{"formula": "Al3La2Sn", "sg": "Pmm2", "xc": "SevenNet-0 (machine-learned potential)", "conventional cell volume [Å³]": 156.7, "number of atoms in the cell": 6, "volume per atom [Å³]": 26.11}
{"formula": "L10 CoPt", "sg": "P4/mmm", "xc": "DFT (PBEsol)", "remark": "not the ground state; doubtful: the run may have ended in a false, metastable or unconverged electronic or spin state", "conventional cell volume [Å³]": 25.74, "number of formula units Z": 1}